compound	symmetry	theory	average volume of iron atoms by Bader partitioning [Å3]	average volume of cobalt atoms by Bader partitioning [Å3]
Co4 Fe3	R-3m	DFT-r2SCAN	11.0	11.5